monoclinic Gd₃Fe₄AmO₁₂ (space group Pm, #6) was studied in r2SCAN+U, where its distance to the next valence band of its spin equals 0.01 eV and its distance to the valence top of the other spin equals 1.22 eV. Within r2SCAN+rVV10 with HSE06 band edges, hexagonal CdS(0001)A on top of rhombohedral Bi₂Se₃(0001) is found to have a valence offset (film less substrate) of 0.17 eV. Within r²SCAN, monoclinic strontium metatantalate (SrTa₂O₆) (space group C2/m, #12) is found to have an isochoric specific heat at 298 K of 0.313 J/(g K). hexagonal MgYCu₂ (space group P6₃/mmc, #194) was studied in r²SCAN, where its bulk modulus equals 77 GPa. A neutral Sn vacancy in tetragonal Ru₂InSn (space group P4/mmm, #123) (cell size N_atoms = 32) was studied in GGA-PBEsol, where its density of states within about 0.4 eV of the Fermi level equals 0.930 states/eV per atom. Within r²SCAN, monoclinic BaF₄ (space group P2₁/m, #11) is found to have an elastic constant (C44) of 12.8 GPa, an elastic constant (C55) of 47.7 GPa, an elastic constant (C66) of 25.6 GPa, an elastic constant (C15) of 37.3 GPa, an elastic constant (C25) of -8.7 GPa and an elastic constant (C35) of 9.3 GPa. Within HSE, triclinic KFeNpN₃ (space group P1̄, #2) is found to have a calculated least direct gap of 0.98 eV. Within r2SCAN+rVV10, triclinic C₁₆H₁₂Cl₂HgN₄O₂ (space group P1̄, #2) is found to have an elastic constant (C44) of 10.4 GPa, an elastic constant (C55) of 8.1 GPa, an elastic constant (C66) of 5.6 GPa, an elastic constant (C14) of 2.9 GPa, an elastic constant (C15) of -1.7 GPa and an elastic constant (C16) of 0.2 GPa. triclinic C₁₄H₁₄B₂CuN₂O₈S₄ (space group P1̄, #2) was studied in r2SCAN+rVV10, where its energy above hull equals 224 meV/atom, its cohesive energy equals 4.99 eV/atom and its density equals 1.90 g/cm³. Within r²SCAN, monoclinic dimagnesium tricarbide (Mg₂C₃) (space group C2/m, #12) is found to have a vibrational free energy (50 K) of 93 meV/atom, a vibrational free energy (100 K) of 93 meV/atom, a vibrational free energy (200 K) of 87 meV/atom, a vibrational free energy (298 K) of 75 meV/atom, a vibrational free energy (600 K) of 5 meV/atom and a vibrational free energy (1000 K) of -139 meV/atom. FrPtTlSb2 (space group Cmcm) was studied in r²SCAN, where its magnetic moment equals 0.00 μB/atom. Within GGA-PBEsol, Nb6Cr (space group C2/m) (+1% uniaxial strain along [100]) is found to have a lowest optical phonon at the zone centre (negative if imaginary) of 96.43 cm⁻¹. LaMg7Al5 (space group Imm2) was studied in r²SCAN, where its formation energy equals -0.13 eV/atom. a MgAl₂Se₄/MoTeS van der Waals heterostructure was studied in HSE06 with r2SCAN's spin-orbit shift, where its calculated lower sheet's gap equals 1.490 eV and its calculated upper sheet's gap equals 2.101 eV. Cu3Al (space group P4/mmm) was studied in r²SCAN, where its wavelength (dip in reflectance) equals 560 nm and its reflectance (dip in reflectance) equals 31 %. tetragonal Mg₃CuAu₁₂ (space group P4/mmm, #123) was studied in r²SCAN, where its interband ε2 (3 eV) equals 9.6 and its interband ε2 (5 eV) equals 4.4.